Computed values

413 MAX phase AlN₃Ti₄, applied [11̄00]–[112̄0] shear of +5.4% / HISS / calculated band gap: 0.0 eV [experimental value: unstrained AlN3Ti4 (P63/mmc): band gap 0 eV (a metal, no gap)]
CuLi₅O₃ (Imm2, No. 44) / r2SCAN+U / bulk modulus: 93 GPa
GaN (P42/mnm) / r2SCAN / lattice thermal conductivity in its best direction at 300 K by the Boltzmann equation in r2SCAN: 197.92 W/(m K)
Ni₂Pt₂W (C2/m, No. 12) / PBEsol / lowest optical phonon at the zone centre (negative if imaginary): 128.3 cm⁻¹